First-principles data

Task: estimate the r²SCAN result for Pt2Cu3Zn8 (C2/m).
Answer: average QTAIM charge of Pt -1.06 e, average QTAIM charge of Cu -0.04 e and average QTAIM charge of Zn 0.28 e

Task: estimate the r²SCAN+U result for nickel phosphate (Ni3(PO4)2) (P-1, no. 2).
Answer: single-crystal elastic constant C44 55.8 GPa, single-crystal elastic constant C55 44.7 GPa, single-crystal elastic constant C66 57.3 GPa, single-crystal elastic constant C14 -18.2 GPa, single-crystal elastic constant C15 25.0 GPa and single-crystal elastic constant C16 7.6 GPa

Task: estimate the r²SCAN result for the (010) surface of Ca2InN (Cmcm) (ending in half a plane of In over Ca).
Answer: WF 3.97 eV

Q: What does PET-OMat-S (machine-learned potential) give for GaNiSc (P-62m, no. 189)?
A: The mean atomic volume is 15.6 Å3/atom.

Q: What does r²SCAN give for the CuSSc3 (001) surface (Cmcm, no. 63) (outermost layer Sc, subsurface S)?
A: The WF is 3.27 eV.

Q: What does HSE06 with spin–orbit coupling give for S2SnSr (Cm, no. 8)?
A: The undoped Seebeck coefficient at 600 K in the density-of-states scattering model is 156 uV/K and the undoped Seebeck coefficient at 900 K in the density-of-states scattering model is 78 uV/K.

Q: What does r²SCAN give for ordered Hf0.25Zr0.75Cu (Cm, no. 8)?
A: The N(E_F) with SOC is 0.86 per eV per atom and the cohesive energy including spin-orbit coupling is 4.94 eV atom⁻¹.

Q: What does r²SCAN give for Al8Hf3Nb (R3m, no. 160)?
A: The single-crystal elastic constant C11 is 266 GPa, the single-crystal elastic constant C12 is 63.4 GPa, the single-crystal elastic constant C13 is 69.1 GPa, the single-crystal elastic constant C33 is 260 GPa, the single-crystal elastic constant C44 is 107 GPa and the single-crystal elastic constant C14 is 8.1 GPa.

Task: estimate the r²SCAN result for the MgSi2Yb2 (100) surface (P4/mbm, no. 127) (outermost layer a half layer of Mg, subsurface Si).
Answer: WF 3.77 eV

Task: estimate the r²SCAN result for ordered MgTe0.5Se0.5 (R3m, no. 160).
Answer: lattice thermal conductivity along the a axis at 300 K from the Boltzmann transport equation with r2SCAN 14.13 W m-1 K-1, r2SCAN lattice thermal conductivity κ_L in the b direction at 300 K from the phonon Boltzmann equation 14.13 W m-1 K-1, κ_ph ∥ c (300 K, BTE, r2SCAN) 11.33 W m-1 K-1, phonon MFP at 50% of cumulative κ_L at 300 K from the Boltzmann transport equation with r2SCAN 99.3 nm, isotopically pure average lattice thermal conductivity at 300 K (r2SCAN, BTE) 14.01 W m-1 K-1 and r2SCAN BTE 4ph share of heat-carrying phonon scattering at T = 300 K 14.7 %

Task: estimate the r²SCAN result for Ge2Ni2Sr (I4/mmm, no. 139).
Answer: shear modulus 39.0 GPa, Young modulus 99.0 GPa, Poisson ratio 0.27, volumetric mass density 6.52 g/cm3, bulk modulus B 68.8 GPa and A_U 0.77

Task: estimate the r²SCAN result for CrO12TeW2 (P1, no. 1).
Answer: electric field gradient V_zz at Cr 4.24 ×10²¹ V/m², electric field gradient asymmetry η at the chromium nucleus 0.17, magnitude of C_Q(Cr) 15.4 MHz, highest ν_NQR(Cr) 7.73 MHz, electric field gradient V_zz at Te -1.48 ×10²¹ V/m² and electric field gradient asymmetry η at the tellurium nucleus 0.58

Q: What does r²SCAN give for V3Fe (P4/mmm)?
A: The N(E_F) is 0.65 per eV per atom.

Q: What does PBEsol with spin–orbit coupling give for CsCl-type LaTl (Pm-3m, no. 221)?
A: The resistivity ρ at 300 K is 67.0 μΩ cm.

Q: What does r²SCAN+rVV10 give for C24H20N2O6 (P-1, no. 2)?
A: The occupation n_2p per N atom is 3.6 and the occupied N 2p band centre relative to the VBM is -4.49 eV.

Task: estimate the HSE06 result for TaRu4Au (F-43m) (on the lattice of TaFe4Au).
Answer: N(E) within ~0.2 eV of E_F 0.868 states/eV per atom, Voigt–Reuss–Hill shear modulus 91.56 GPa, Young's modulus E in the Hill approximation 254.7 GPa, elastic constant C11 488.2 GPa, elastic constant C12 339.1 GPa and elastic constant C44 105.0 GPa

Q: What does HSE06 with spin–orbit coupling give for conduction electrons in HfMgN2 (I41/amd, no. 141)?
A: The thermopower S with 1e+18 carriers/cm³ at 600 K is -452 uV/K, the thermopower S with 1e+19 carriers/cm³ at 600 K is -258 uV/K and the thermopower S with 1e+20 carriers/cm³ at 600 K is -96 uV/K.

Task: estimate the r²SCAN+U+rVV10 result for BaCl4Mn (I41/amd, no. 141).
Answer: electric field gradient V_zz at Ba 0.36 ×10²¹ V/m², electric field gradient asymmetry η at the barium nucleus 0.00, magnitude of C_Q(Ba) 2.06 MHz, highest ν_NQR(Ba) 1.03 MHz, electric field gradient V_zz at Mn -2.60 ×10²¹ V/m² and electric field gradient asymmetry η at the manganese nucleus 0.00

Q: What does PET-MAD-S 1.6 (machine-learned potential) give for MgTiAuLi (F-43m)?
A: The lowest ω_opt(Γ) (< 0 if imaginary) is 150.4 cm-1.

Q: What does r²SCAN give for the AlLa2Ni2Zn3 (010) surface (Cm, no. 8) (outermost layer AlLa2Ni2Zn3, subsurface AlLa2Ni2Zn3)?
A: The vertical relaxation of surface lanthanum (negative towards the centre of the slab) is -0.01 Å, the vertical relaxation of surface nickel (negative towards the centre of the slab) is -0.17 Å, the vertical relaxation of surface zinc (negative towards the centre of the slab) is -0.10 Å and the vertical relaxation of surface aluminum (negative towards the centre of the slab) is -0.06 Å.

Task: estimate the r²SCAN result for La4Pd2Rh (Cm, no. 8).
Answer: N(E_F) 0.74 per eV per atom

Q: What does HSE06 give for AgCu2Hf3S8 (R-3m, no. 166)?
A: The N(E) within ~0.4 eV of E_F is 0.253 states/eV per atom.

Task: estimate the r²SCAN result for AgO6RuSr2 (R3, no. 146).
Answer: energy above the hull (EAH) 71 meV atom⁻¹, cohesive energy of the solid 4.71 eV atom⁻¹ and volumetric mass density 6.03 g/cm3

Task: estimate the r²SCAN with spin–orbit coupling result for Cu2ZnSiS4 (Pmn21).
Answer: Seebeck coefficient S_a of the undoped material at 900 K -672 uV/K, Seebeck coefficient along b at zero doping and T = 900 K -830 uV/K and S_c (undoped, 900 K) -682 uV/K

Task: estimate the r²SCAN result for Mg6Pd5Au (Cmmm).
Answer: Drude plasma frequency 6.94 eV, root-mean-square Fermi velocity 9.19 ×10⁵ m/s, ρ_0 × λ 9.73 ×10⁻¹⁶ Ω m², ω_p,min 6.63 eV, plasma frequency along the direction where it is highest 7.17 eV and ρλ product along the best axis 9.27 ×10⁻¹⁶ Ω m²

Task: estimate the r²SCAN with HSE06's shift result for amorphous As29Te56Se15 (remark: a learned potential made the glass; this method failed a lab check: Tauc gap, between like materials).
Answer: calculated band gap energy by the Tauc method 0.734 eV

Task: estimate the AFQMC on cohesion (against r²SCAN+rVV10) result for chalcopyrite ZnSiAs2 (I-42d).
Answer: ΔE_coh (AFQMC − DFT) -0.15 eV atom⁻¹

Task: estimate the r²SCAN result for the rutile titanium dioxide (110) surface (P42/mnm, no. 136).
Answer: CH4 adsorption energy ΔE_ads in the molecular state from r2SCAN -0.19 eV

Q: What does r²SCAN give for Heusler Co2MnSn?
A: The bulk modulus B is 173 GPa.

Task: estimate the r²SCAN with HSE06 band edges result for N replacing S (NS) in AuKS5 (Ibam, no. 72) (site 8j at 0.07 0.16 0).
Answer: number of unpaired electrons in the +1 charge state 0.00, number of unpaired electrons in the 0 charge state 1 and number of unpaired electrons in the -1 charge state 0.00

Q: What does r²SCAN give for Eu3H12Ir2 (P-3m1, no. 164)?
A: The Ir–H nearest-neighbor distance is 1.66 Å and the Eu–H nearest-neighbor distance is 2.53 Å.

Q: What does LDA+SOC give for L11 CoPt (R-3m, no. 166)?
A: The total magnetic moment per atom is 1.01 Bohr magnetons per atom.
Measurements on CoPt (CuAu type, P4/mmm) find a saturation moment per atom of 1 μB (0 K, ordered state).